* TiNbSnC in P-3m1: optB88-vdW DOS near EF (about ±0.2 eV) 0.530 states/eV per atom
* Na4GeO4 in P-1, triclinic, substitutional Yb on the Na site (Yb(Na)), site 2i at 0.26 0.24 0.01: r²SCAN with HSE06 band edges (remark: further charges may be stable) number of unpaired spins in charge state +2 1, number of unpaired spins in charge state +1 0.00
* Cs2FeVS4 in Fddd, orthorhombic: r²SCAN+rVV10 cell volume per atom 29.0 Å3/atom
* Zr3Sn4Sb2 in C2, monoclinic: DFT (r2SCAN) number of electrons in occupied 5s states per Sb atom 1.6, occupied Sb 5s band center relative to the Fermi level -9.80 eV, number of electrons in occupied 5p states per Sb atom 3.3, occupied Sb 5p band center relative to the Fermi level -3.68 eV
* Cd3Zn3S2Se4 in P3m1, trigonal, +0.8% uniaxial strain along [1-100]: PET-OMat-S (machine-learned potential) (remark: without LO-TO splitting) highest optical phonon frequency at Γ 299 cm⁻¹
* Ba2CoInO5 in P21, monoclinic, at 300 K: r²SCAN+U median vg (heat carriers, highest-κ direction) 1.7 km s⁻¹, median lifetime of heat-carrying phonons along the direction of highest thermal conductivity 5.4 ps
* La4GeP2 in Cmcm: r²SCAN+rVV10 (remark: metallic, and in good metals electrons carry most of the heat) bulk modulus divided by modulus of rigidity 2.10, vl 4.23 km s⁻¹, shear wave velocity 2.28 km s⁻¹, average elastic wave velocity vm 2.55 km s⁻¹, characteristic Debye temperature Θ 244 K, minimum lattice thermal conductivity 0.51 W m⁻¹ K⁻¹
* BaPb2Te3 in P-3m1, trigonal, +1% biaxial strain in the (0001) plane, other dimensions held: evGW0@PBEsol onset of the high-absorption region (α ≥ 10/μm) 2.270 eV, optical reflectivity at a wavelength of 589 nm 40.89 %, index of refraction at 589 nm 4.543, Im(ñ) at 589 nm 0.132, index of refraction at 193 nm 1.000, Im(ñ) at 193 nm 1.136